First-principles data

Compound & Space group & Method & Result \\
\hline
Ba₂Cr₂F₂OSe₂ & I4/mmm, tetragonal & r2SCAN & Se 4p orbital occupancy per atom 5.1; EF-referenced center of mass of the occupied Se 4p partial DOS -3.63 eV; F 2p orbital occupancy per atom 5.7; EF-referenced center of mass of the occupied F 2p partial DOS -6.13 eV \\
Sc₃MoB₇ (scandium molybdenum boride) & Cmcm, orthorhombic & r2SCAN & Sc 3d orbital occupancy per atom 1.8; EF-referenced center of mass of the occupied Sc 3d partial DOS -2.63 eV; Mo 4d orbital occupancy per atom 5.0; EF-referenced center of mass of the occupied Mo 4d partial DOS -3.75 eV; B 2p orbital occupancy per atom 2.5; EF-referenced center of mass of the occupied B 2p partial DOS -4.11 eV \\
intermetallic Mn₃Co₅ & Cmmm, orthorhombic & r2SCAN & Mn 3d orbital occupancy per atom 5.8; EF-referenced center of mass of the occupied Mn 3d partial DOS -1.96 eV; Co 3d orbital occupancy per atom 7.8; EF-referenced center of mass of the occupied Co 3d partial DOS -2.27 eV \\
Ag6SeS2 & C2/m & r2SCAN & Ag 4d orbital occupancy per atom 9.8; occupied Ag 4d band center relative to the valence band maximum -4.18 eV; Se 4p orbital occupancy per atom 4.9; occupied Se 4p band center relative to the valence band maximum -3.08 eV; S 3p orbital occupancy per atom 4.9; occupied S 3p band center relative to the valence band maximum -3.32 eV \\
C₄H₆AgF₆N₂Sb & P2₁/c, monoclinic & r²SCAN+rVV10 & F 2p orbital occupancy per atom 5.6; occupied F 2p band center relative to the valence band maximum -4.30 eV \\
BaCu2Si & Pmmn & r2SCAN & Ba 5p orbital occupancy per atom 6.0; EF-referenced center of mass of the occupied Ba 5p partial DOS -14.15 eV; Cu 3d orbital occupancy per atom 9.8; EF-referenced center of mass of the occupied Cu 3d partial DOS -3.49 eV; Si 3p orbital occupancy per atom 3.9; EF-referenced center of mass of the occupied Si 3p partial DOS -2.93 eV \\
intermetallic Sc₈CoAg₂ & Cm, monoclinic & r2SCAN & Sc 3d orbital occupancy per atom 1.9; EF-referenced center of mass of the occupied Sc 3d partial DOS -1.21 eV; Co 3d orbital occupancy per atom 8.0; EF-referenced center of mass of the occupied Co 3d partial DOS -2.02 eV; Ag 4d orbital occupancy per atom 9.7; EF-referenced center of mass of the occupied Ag 4d partial DOS -5.31 eV \\
monoclinic fergusonite lutetium niobate & - & r2SCAN & Lu 5d orbital occupancy per atom 1.1; occupied Lu 5d band center relative to the valence band maximum -3.05 eV; Lu 4f orbital occupancy per atom 14; occupied Lu 4f band center relative to the valence band maximum -1.63 eV; Nb 4d orbital occupancy per atom 2.5; occupied Nb 4d band center relative to the valence band maximum -3.56 eV \\
CuHf₂F₁₁ (copper hafnium fluoride) & C2/c, monoclinic & r2SCAN & Cu 3d orbital occupancy per atom 8.6; occupied Cu 3d band center relative to the valence band maximum -3.74 eV; Hf 5d orbital occupancy per atom 1.4; occupied Hf 5d band center relative to the valence band maximum -3.29 eV; F 2p orbital occupancy per atom 5.6; occupied F 2p band center relative to the valence band maximum -2.16 eV \\
intermetallic YMgBi₂ & P4/nmm, tetragonal & r²SCAN+rVV10 & Y 4d orbital occupancy per atom 2.2; EF-referenced center of mass of the occupied Y 4d partial DOS -2.60 eV; Bi 6s orbital occupancy per atom 1.7; EF-referenced center of mass of the occupied Bi 6s partial DOS -11.49 eV; Bi 6p orbital occupancy per atom 3.8; EF-referenced center of mass of the occupied Bi 6p partial DOS -3.21 eV \\
YSc₂AuO (yttrium scandium gold oxide) & P4/mmm, tetragonal & r2SCAN & O 2p orbital occupancy per atom 4.9; EF-referenced center of mass of the occupied O 2p partial DOS -6.85 eV \\
Sr2Rh3PdAs4 & P-4m2 & r2SCAN & Rh 4d orbital occupancy per atom 8.4; EF-referenced center of mass of the occupied Rh 4d partial DOS -2.68 eV; Pd 4d orbital occupancy per atom 9.3; EF-referenced center of mass of the occupied Pd 4d partial DOS -3.44 eV; As 4s orbital occupancy per atom 1.7; EF-referenced center of mass of the occupied As 4s partial DOS -11.69 eV \\
intermetallic NiPdPt & Cmcm, orthorhombic & r2SCAN & Ni 3d orbital occupancy per atom 8.7; EF-referenced center of mass of the occupied Ni 3d partial DOS -2.39 eV; Pd 4d orbital occupancy per atom 9.3; EF-referenced center of mass of the occupied Pd 4d partial DOS -2.70 eV; Pt 5d orbital occupancy per atom 9.0; EF-referenced center of mass of the occupied Pt 5d partial DOS -3.32 eV \\
Na₂Pb₃Cl₈ (sodium lead chloride) & C2/m, monoclinic & r²SCAN+rVV10 & Pb 6s orbital occupancy per atom 2.0; occupied Pb 6s band center relative to the valence band maximum -5.84 eV; Pb 6p orbital occupancy per atom 1.3; Cl 3p orbital occupancy per atom 5.5; occupied Cl 3p band center relative to the valence band maximum -1.77 eV \\
intermetallic Mg₁₂ZnIn₃ & P4/mmm, tetragonal & r2SCAN & Zn 3d orbital occupancy per atom 10; EF-referenced center of mass of the occupied Zn 3d partial DOS -7.38 eV; In 5s orbital occupancy per atom 1.7; EF-referenced center of mass of the occupied In 5s partial DOS -5.62 eV; In 5p orbital occupancy per atom 3.6; EF-referenced center of mass of the occupied In 5p partial DOS -2.50 eV \\
La₃TiO₆ (lanthanum titanium oxide) & Cmc2₁, orthorhombic & r²SCAN+U & O 2p orbital occupancy per atom 4.8; occupied O 2p band center relative to the valence band maximum -4.70 eV \\
CoTi2S4 & Fd-3m & r2SCAN & Co 3d orbital occupancy per atom 7.5; EF-referenced center of mass of the occupied Co 3d partial DOS -2.80 eV; Ti 3d orbital occupancy per atom 2.7; EF-referenced center of mass of the occupied Ti 3d partial DOS -2.92 eV; S 3p orbital occupancy per atom 4.7; EF-referenced center of mass of the occupied S 3p partial DOS -4.10 eV \\
Sr₃CeTh₂N₆ (strontium cerium thorium nitride) & C2/m, monoclinic & r2SCAN & Ce 5d orbital occupancy per atom 1.8; occupied Ce 5d band center relative to the valence band maximum -1.81 eV; Ce 4f orbital occupancy per atom 0.9; occupied Ce 4f band center relative to the valence band maximum -0.81 eV; Th 6d orbital occupancy per atom 1.9; occupied Th 6d band center relative to the valence band maximum -1.88 eV \\
CsRb₂Ag₂Cl₇ (cesium rubidium silver chloride) & I4/mmm, tetragonal & r²SCAN+rVV10 & Cs 5p orbital occupancy per atom 6.0; EF-referenced center of mass of the occupied Cs 5p partial DOS -6.74 eV; Rb 4p orbital occupancy per atom 6.0; EF-referenced center of mass of the occupied Rb 4p partial DOS -9.49 eV; Ag 4d orbital occupancy per atom 9.5; EF-referenced center of mass of the occupied Ag 4d partial DOS -3.56 eV \\
intermetallic Ti₂VSn & Ama2, orthorhombic & r2SCAN & Sn 5p orbital occupancy per atom 3.3; EF-referenced center of mass of the occupied Sn 5p partial DOS -3.24 eV \\
intermetallic Mn₃Fe₂ & R3̄m, rhombohedral & r2SCAN & Mn 3d orbital occupancy per atom 5.7; EF-referenced center of mass of the occupied Mn 3d partial DOS -2.56 eV; Fe 3d orbital occupancy per atom 6.7; EF-referenced center of mass of the occupied Fe 3d partial DOS -2.77 eV \\
K2B2Se3O10 & Pnma & r2SCAN & O 2p orbital occupancy per atom 4.9; occupied O 2p band center relative to the valence band maximum -2.70 eV \\
C14H16O4Se & C2/c & r²SCAN+rVV10 & C 2p orbital occupancy per atom 2.8; occupied C 2p band center relative to the valence band maximum -4.13 eV; H 1s orbital occupancy per atom 0.7; occupied H 1s band center relative to the valence band maximum -4.19 eV; O 2p orbital occupancy per atom 4.6; occupied O 2p band center relative to the valence band maximum -2.93 eV \\
Sm₃MnGaS₇ (samarium manganese gallium sulfide) & P6₃, hexagonal & r2SCAN & Sm 5d orbital occupancy per atom 1.8; Mn 3d orbital occupancy per atom 5.3; occupied Mn 3d band center relative to the valence band maximum -2.71 eV; Ga 4s orbital occupancy per atom 0.9; occupied Ga 4s band center relative to the valence band maximum -8.18 eV; Ga 4p orbital occupancy per atom 1.7 \\
Ta2NbRh & P42/mmc & r2SCAN & Ta 5d orbital occupancy per atom 3.9; EF-referenced center of mass of the occupied Ta 5d partial DOS -2.40 eV; Nb 4d orbital occupancy per atom 4.2; EF-referenced center of mass of the occupied Nb 4d partial DOS -2.39 eV; Rh 4d orbital occupancy per atom 8.1; EF-referenced center of mass of the occupied Rh 4d partial DOS -3.36 eV \\
intermetallic FeRhPd₂ & Pmmn, orthorhombic & r2SCAN & Fe 3d orbital occupancy per atom 6.4; EF-referenced center of mass of the occupied Fe 3d partial DOS -3.65 eV; Rh 4d orbital occupancy per atom 8.3; EF-referenced center of mass of the occupied Rh 4d partial DOS -2.59 eV; Pd 4d orbital occupancy per atom 9.3; EF-referenced center of mass of the occupied Pd 4d partial DOS -3.30 eV \\
Bi₆GaO₁₂ (bismuth gallium oxide) & R3̄, rhombohedral & r2SCAN & Bi 6s orbital occupancy per atom 1.7; EF-referenced center of mass of the occupied Bi 6s partial DOS -8.52 eV; Bi 6p orbital occupancy per atom 1.3; EF-referenced center of mass of the occupied Bi 6p partial DOS -4.18 eV; Ga 4s orbital occupancy per atom 0.5; EF-referenced center of mass of the occupied Ga 4s partial DOS -5.94 eV \\
intermetallic TiV₄Fe₅ & P4/mmm, tetragonal & r2SCAN & Ti 3d orbital occupancy per atom 2.9; EF-referenced center of mass of the occupied Ti 3d partial DOS -2.11 eV; V 3d orbital occupancy per atom 3.9; EF-referenced center of mass of the occupied V 3d partial DOS -2.40 eV; Fe 3d orbital occupancy per atom 6.7; EF-referenced center of mass of the occupied Fe 3d partial DOS -2.87 eV \\
OsBe₄Si (osmium beryllium silicide) & F4̄3m, cubic & r2SCAN & Os 5d orbital occupancy per atom 7.1; EF-referenced center of mass of the occupied Os 5d partial DOS -3.10 eV; Si 3p orbital occupancy per atom 2.3; EF-referenced center of mass of the occupied Si 3p partial DOS -5.47 eV \\
CoGa₂Ir₂MnTi₂ & P4̄m2, tetragonal & r2SCAN & Ir 5d orbital occupancy per atom 8.0; EF-referenced center of mass of the occupied Ir 5d partial DOS -3.53 eV; Ga 4s orbital occupancy per atom 1.2; EF-referenced center of mass of the occupied Ga 4s partial DOS -7.95 eV; Ga 4p orbital occupancy per atom 2.7; EF-referenced center of mass of the occupied Ga 4p partial DOS -3.99 eV \\
P₂Sc₃Se & P3̄m1, trigonal & r2SCAN & Sc 3d orbital occupancy per atom 1.8; EF-referenced center of mass of the occupied Sc 3d partial DOS -3.31 eV; P 3p orbital occupancy per atom 4.1; EF-referenced center of mass of the occupied P 3p partial DOS -3.37 eV; Se 4p orbital occupancy per atom 4.8; EF-referenced center of mass of the occupied Se 4p partial DOS -4.60 eV \\
LaGaAl3 & I4mm & r2SCAN & La 5d orbital occupancy per atom 2.2; EF-referenced center of mass of the occupied La 5d partial DOS -2.46 eV; La 4f orbital occupancy per atom 0.2; EF-referenced center of mass of the occupied La 4f partial DOS -1.35 eV; Ga 4s orbital occupancy per atom 1.0; EF-referenced center of mass of the occupied Ga 4s partial DOS -7.16 eV \\